Gd₃NiPdAgIn₃ (space group P6̄, hexagonal) by r2SCAN meta-GGA -> In 5p PDOS at EF (states/eV/In atom) 0.61
Rb8O5 (space group C2/m) by r2SCAN+rVV10 -> O 2p PDOS at EF (states/eV/O atom) 1.49
NiTa₄S₈ (space group P6₃/mmc, hexagonal) by r2SCAN meta-GGA -> Ni 3d PDOS at EF (states/eV/Ni atom) 0.26, Ta 5d PDOS at EF (states/eV/Ta atom) 0.58, S 3p PDOS at EF (states/eV/S atom) 0.090
Ca4PdAgAu2 (space group R-3m) by r2SCAN meta-GGA -> Ca 3d PDOS at EF (states/eV/Ca atom) 0.75, Pd 4d PDOS at EF (states/eV/Pd atom) 0.11, Ag 4d PDOS at EF (states/eV/Ag atom) 0.026, Au 5d PDOS at EF (states/eV/Au atom) 0.044
SrCrNiAs₂ (space group I4̄m2, tetragonal) by r2SCAN meta-GGA -> Sr 4d PDOS at EF (states/eV/Sr atom) 0.17, Cr 3d PDOS at EF (states/eV/Cr atom) 0.29, Ni 3d PDOS at EF (states/eV/Ni atom) 0.26, As 4s PDOS at EF (states/eV/As atom) 0.020, As 4p PDOS at EF (states/eV/As atom) 0.18
Ta₄PtSi (space group P4/mcc, tetragonal) by r2SCAN meta-GGA -> Ta 5d PDOS at EF (states/eV/Ta atom) 1.10, Pt 5d PDOS at EF (states/eV/Pt atom) 0.24, Si 3p PDOS at EF (states/eV/Si atom) 0.071
Ti2Se3 (space group C2/c) by r2SCAN meta-GGA -> Ti 3d PDOS at EF (states/eV/Ti atom) 0.77, Se 4p PDOS at EF (states/eV/Se atom) 0.088
BaMg₃Si₂ (space group C2/m, monoclinic) by r2SCAN meta-GGA -> Ba 5d PDOS at EF (states/eV/Ba atom) 0.32, Si 3p PDOS at EF (states/eV/Si atom) 0.65
Ba₅Al₅P (space group P6̄m2, hexagonal) by r2SCAN meta-GGA -> Ba 5d PDOS at EF (states/eV/Ba atom) 0.27, Al 3p PDOS at EF (states/eV/Al atom) 0.13, P 3p PDOS at EF (states/eV/P atom) 0.032
Tb₅Tl₃ (space group P6₃/mcm, hexagonal) by r2SCAN meta-GGA -> Tb 5d PDOS at EF (states/eV/Tb atom) 1.09, Tl 6s PDOS at EF (states/eV/Tl atom) 0.020, Tl 6p PDOS at EF (states/eV/Tl atom) 1.02
ScHfAg₂Sn₂ (space group P3m1, trigonal) by r2SCAN meta-GGA -> Sc 3d PDOS at EF (states/eV/Sc atom) 0.73, Hf 5d PDOS at EF (states/eV/Hf atom) 0.90, Ag 4d PDOS at EF (states/eV/Ag atom) 0.056, Sn 5s PDOS at EF (states/eV/Sn atom) 0.013, Sn 5p PDOS at EF (states/eV/Sn atom) 0.15
Ba2Pd4In3Sn (space group P-4m2) by r2SCAN meta-GGA -> Ba 5d PDOS at EF (states/eV/Ba atom) 0.52, Pd 4d PDOS at EF (states/eV/Pd atom) 0.20, In 5s PDOS at EF (states/eV/In atom) 0.085, In 5p PDOS at EF (states/eV/In atom) 0.61, Sn 5s PDOS at EF (states/eV/Sn atom) 0.039, Sn 5p PDOS at EF (states/eV/Sn atom) 0.68
BaY₂In₂ (space group P4/mbm, tetragonal) by r2SCAN meta-GGA -> Ba 5d PDOS at EF (states/eV/Ba atom) 0.64, Y 4d PDOS at EF (states/eV/Y atom) 0.98, In 5s PDOS at EF (states/eV/In atom) 0.046, In 5p PDOS at EF (states/eV/In atom) 0.48
CaGa₃ (space group P6₃/mmc, hexagonal) by r2SCAN meta-GGA -> Ca 3d PDOS at EF (states/eV/Ca atom) 0.50, Ga 4s PDOS at EF (states/eV/Ga atom) 0.055, Ga 4p PDOS at EF (states/eV/Ga atom) 0.45
Ta₆GaSb (space group Pm3̄, cubic) by r2SCAN meta-GGA -> Ta 5d PDOS at EF (states/eV/Ta atom) 1.44, Ga 4s PDOS at EF (states/eV/Ga atom) 0.029, Ga 4p PDOS at EF (states/eV/Ga atom) 0.31, Sb 5s PDOS at EF (states/eV/Sb atom) 0.025, Sb 5p PDOS at EF (states/eV/Sb atom) 0.17
LaCoRu (space group Imma, orthorhombic) by r2SCAN meta-GGA -> La 5d PDOS at EF (states/eV/La atom) 0.32, La 4f PDOS at EF (states/eV/La atom) 0.060, Co 3d PDOS at EF (states/eV/Co atom) 0.76, Ru 4d PDOS at EF (states/eV/Ru atom) 0.50
Sr₂Pt₄CuSb₃ (space group P4̄m2, tetragonal) by r2SCAN meta-GGA -> Sr 4d PDOS at EF (states/eV/Sr atom) 0.32, Pt 5d PDOS at EF (states/eV/Pt atom) 0.32, Cu 3d PDOS at EF (states/eV/Cu atom) 0.12, Sb 5s PDOS at EF (states/eV/Sb atom) 0.036, Sb 5p PDOS at EF (states/eV/Sb atom) 0.40
Sc₂HfZnN (space group P4/mmm, tetragonal) by r2SCAN meta-GGA -> Sc 3d PDOS at EF (states/eV/Sc atom) 0.52, Hf 5d PDOS at EF (states/eV/Hf atom) 0.67, Zn 3d PDOS at EF (states/eV/Zn atom) 0.017, N 2p PDOS at EF (states/eV/N atom) 0.032
Ho₅Co₄Si₁₄ (space group P2₁/c, monoclinic) by r2SCAN meta-GGA -> Ho 5d PDOS at EF (states/eV/Ho atom) 0.44, Co 3d PDOS at EF (states/eV/Co atom) 0.51, Si 3p PDOS at EF (states/eV/Si atom) 0.14
Ag₆AuBi (space group P6̄m2, hexagonal) by r2SCAN meta-GGA -> Ag 4d PDOS at EF (states/eV/Ag atom) 0.042, Au 5d PDOS at EF (states/eV/Au atom) 0.048, Bi 6s PDOS at EF (states/eV/Bi atom) 0.047, Bi 6p PDOS at EF (states/eV/Bi atom) 0.52
CaMgPd₂ (space group P4/mmm, tetragonal) by r2SCAN meta-GGA -> Ca 3d PDOS at EF (states/eV/Ca atom) 0.39, Pd 4d PDOS at EF (states/eV/Pd atom) 0.15
Ca8Ni2Ag (space group P-1) by r2SCAN meta-GGA -> Ca 3d PDOS at EF (states/eV/Ca atom) 0.57, Ni 3d PDOS at EF (states/eV/Ni atom) 0.37, Ag 4d PDOS at EF (states/eV/Ag atom) 0.030
Zr₂Ni₂₁B₆ (space group Fm3̄m, cubic) by r2SCAN meta-GGA -> Zr 4d PDOS at EF (states/eV/Zr atom) 0.42, Ni 3d PDOS at EF (states/eV/Ni atom) 0.71, B 2p PDOS at EF (states/eV/B atom) 0.26
NiMn₂S₄ (space group Fd3̄m, cubic) by r2SCAN meta-GGA -> Ni 3d PDOS at EF (states/eV/Ni atom) 0.85, Mn 3d PDOS at EF (states/eV/Mn atom) 0.23, S 3p PDOS at EF (states/eV/S atom) 0.26
YPdZnIn (space group F4̄3m, cubic) by r2SCAN meta-GGA -> Y 4d PDOS at EF (states/eV/Y atom) 0.72, Pd 4d PDOS at EF (states/eV/Pd atom) 0.18, Zn 3d PDOS at EF (states/eV/Zn atom) 0.011, In 5s PDOS at EF (states/eV/In atom) 0.022, In 5p PDOS at EF (states/eV/In atom) 0.36
Sc₂Co₂Ge (space group Immm, orthorhombic) by r2SCAN meta-GGA -> Sc 3d PDOS at EF (states/eV/Sc atom) 0.38, Co 3d PDOS at EF (states/eV/Co atom) 0.37, Ge 4s PDOS at EF (states/eV/Ge atom) 0.009, Ge 4p PDOS at EF (states/eV/Ge atom) 0.24
AlSi₂Te₆ (space group C2/c, monoclinic) by r2SCAN+rVV10 -> Al 3p PDOS at EF (states/eV/Al atom) 0.038, Si 3p PDOS at EF (states/eV/Si atom) 0.016, Te 5s PDOS at EF (states/eV/Te atom) 0.003, Te 5p PDOS at EF (states/eV/Te atom) 0.40
Zr₅Pb₃Sn (space group P6₃/mcm, hexagonal) by r2SCAN meta-GGA -> Zr 4d PDOS at EF (states/eV/Zr atom) 0.73, Pb 6s PDOS at EF (states/eV/Pb atom) 0.009, Pb 6p PDOS at EF (states/eV/Pb atom) 0.10, Sn 5s PDOS at EF (states/eV/Sn atom) 0.012, Sn 5p PDOS at EF (states/eV/Sn atom) 0.22
Y6Si2Bi (space group Immm) by r2SCAN meta-GGA -> Y 4d PDOS at EF (states/eV/Y atom) 0.72, Si 3p PDOS at EF (states/eV/Si atom) 0.11, Bi 6s PDOS at EF (states/eV/Bi atom) 0.009, Bi 6p PDOS at EF (states/eV/Bi atom) 0.076
HfZr₂Ni (space group Cmcm, orthorhombic) by r2SCAN meta-GGA -> Hf 5d PDOS at EF (states/eV/Hf atom) 1.22, Zr 4d PDOS at EF (states/eV/Zr atom) 0.96, Ni 3d PDOS at EF (states/eV/Ni atom) 0.41
Ba₂Au₄SnBi₃ (space group P4̄m2, tetragonal) by r2SCAN+rVV10 -> Ba 5d PDOS at EF (states/eV/Ba atom) 0.27, Au 5d PDOS at EF (states/eV/Au atom) 0.095, Sn 5s PDOS at EF (states/eV/Sn atom) 0.030, Sn 5p PDOS at EF (states/eV/Sn atom) 0.41, Bi 6s PDOS at EF (states/eV/Bi atom) 0.015, Bi 6p PDOS at EF (states/eV/Bi atom) 0.43
MgHfZrIn (space group P4/nmm) by r2SCAN meta-GGA -> Hf 5d PDOS at EF (states/eV/Hf atom) 0.54, Zr 4d PDOS at EF (states/eV/Zr atom) 1.36, In 5s PDOS at EF (states/eV/In atom) 0.034, In 5p PDOS at EF (states/eV/In atom) 0.24